AlSn16(BF4)7F28 in Cm / r2SCAN+rVV10 / computed band gap 4.50 eV
GeHF₃ in #173, under 8 GPa / r2SCAN+D3(BJ) / volume 10.2 Å³ per atom
Pd4PtIn in Cmmm / DFT (r2SCAN) / elastic constant (C44) 84.9 GPa / elastic constant (C55) 57.7 GPa / elastic constant (C66) 83.3 GPa
CoLaH₅ in #71, under 6 GPa / TASK / density of states within about 0.2 eV of the Fermi level 0.082 states/eV per atom
SrCuInS3 in Cmcm / r2SCAN shifted to the HSE06 gap / refractive index at 589 nm (along a) 2.80 / refractive index at 589 nm (along b) 2.77 / refractive index at 589 nm (along c) 2.87
RhPdSc₂ in #123 / DFT (r2SCAN) / formation energy -1.00 eV per atom
FeTi in #221, free holes / r2SCAN+SOC (remark: The undoped crystal's own electrons and holes change the coefficient by 10 μV/K or more up to 10²¹ per cm³ at 300 K, up to 10²¹ at 600 K and up to 10²¹ at 900 K, and the second set's often at heavier doping and lower temperature too. Those values hang on the overlap, and on giving electrons and holes the same relaxation time. HSE06 gives these bands no gap) / highest power factor over relaxation time (300 K) 0.67 ×10¹⁰ W/(m K² s) / highest power factor over relaxation time (600 K) 2.7 ×10¹⁰ W/(m K² s) / highest power factor over relaxation time (900 K) 5.8 ×10¹⁰ W/(m K² s)
Ag₂CaTe₂ in #164 / r2SCAN+SOC / undoped conductivity over relaxation time (900 K) 0.0013 ×10¹⁸ per Ω m s
SnZnAu₅ in #123 / DFT (r2SCAN) / interband ε2 (3 eV) 5.9 / interband ε2 (5 eV) 5.0
HfTi2N in Cmmm / Eliashberg theory (on r2SCAN's linear response, with PBEsol's spin-orbit correction) / Sommerfeld coefficient γ in r2SCAN, with any correction for spin-orbit coupling 4.58 mJ/(mol K²) / superconducting temperature by anisotropic Eliashberg theory in r2SCAN, with any correction for spin-orbit coupling 0.0 K / electron-phonon coupling λ 0.24 / superconducting temperature by isotropic Eliashberg theory 0.0 K / product of λ and the phonons' mean square energy in r2SCAN, with any correction for spin-orbit coupling 320 meV² / logarithmic mean energy of the phonons that couple in r2SCAN, with any correction for spin-orbit coupling 26.4 meV
RbK2NaI4 in P2/m / r2SCAN+rVV10 / energy above hull 22 meV/atom / cohesive energy 2.82 eV/atom / density 3.43 g/cm³ / formation energy with spin-orbit coupling -1.605 eV/atom
Ag₂YF₅ in #62 / r2SCAN shifted to the HSE06 gap / onset of direct absorption at 1 per μm 4.73 eV / computed onset above band gap 0.96 eV / onset of direct absorption at 10 per μm 6.60 eV / direct absorption at 589 nm 0.00 per μm / efficiency of an ideal solar cell 0.5 μm thick by direct absorption 0.0 %
rutile germanium(IV) oxide in #136, Sb dopant on a Ge site (Sb_Ge) / r2SCAN with HSE06 band edges (remark: further charges may be stable) / transition level above valence band (+1/0) 3.71 eV / transition level below conduction band (+1/0) 0.02 eV
NpMnBa₂S₆ in #12 / hybrid DFT (HSE06) / computed least direct gap 0.46 eV
ZnPt₂Y₂ in #71 / DFT (r2SCAN) / electrons per atom (filled shells, Y 4d) 2.1 / band centre from the Fermi level (filled shells, Y 4d) -2.76 eV / electrons per atom (filled shells, Pt 5d) 9.0 / band centre from the Fermi level (filled shells, Pt 5d) -3.80 eV / electrons per atom (filled shells, Zn 3d) 10 / band centre from the Fermi level (filled shells, Zn 3d) -7.45 eV
Ag₃PSe₄ in #121, electrons in the conduction band / r2SCAN+SOC (remark: The undoped crystal's own electrons and holes change the coefficient by 10 μV/K or more up to 10¹⁸ per cm³ at 900 K, and the second set's often at heavier doping and lower temperature too. Those values hang on the gap, and on giving electrons and holes the same relaxation time. r2SCAN usually makes a gap too narrow. HSE06 gives these bands a gap of 1.29 eV) / highest power factor over relaxation time (300 K) 1.3 ×10¹⁰ W/(m K² s) / highest power factor over relaxation time (600 K) 7.3 ×10¹⁰ W/(m K² s) / highest power factor over relaxation time (900 K) 19 ×10¹⁰ W/(m K² s)